First-principles data

Al2Ti2N (P-3m1) by r2SCAN meta-GGA → volume of the conventional unit cell (Z = 1) 68.40 Å³, volume per atom 13.68 Å³
Si2CGe (P-4m2) by GFN1-xTB (tight binding) → volume of the conventional unit cell 65.23 Å³, number of atoms in the cell 4, volume per atom 16.31 Å³
AlAgLi2 (F-43m) by WC → volume of the conventional unit cell 244.7 Å³, number of formula units Z 4
Nb2Ta2SrO6 (P4/mmm) by r2SCAN meta-GGA → volume of the conventional unit cell 139.8 Å³, number of formula units Z 1
CaSnO3 (Amm2) by r2SCAN meta-GGA → volume of the conventional unit cell 131.7 Å³, number of atoms in the cell 10
BaScO2F (P4/mmm) by r2SCAN meta-GGA → volume of the conventional unit cell (Z = 1) 72.15 Å³
GeC (Pmma) by GFN1-xTB (tight binding) → volume of the conventional unit cell 103.7 Å³, number of atoms in the cell 8
ordered Hf0.5Zr0.5O2 (P21/c) by MACE-MPA-0 (machine-learned potential) → volume of the conventional unit cell (12 atoms) 156.4 Å³